{"formula": "ordered CdSe₀.₇₅Te₀.₂₅", "sg": "No. 6", "xc": "HSE", "average nearest-neighbor distance around Se (CN = 4) [Å]": 2.675}
{"formula": "Zn₃Se₂S", "sg": "No. 36", "xc": "r²SCAN", "average nearest-neighbor distance around Se (CN = 4) [Å]": 2.452}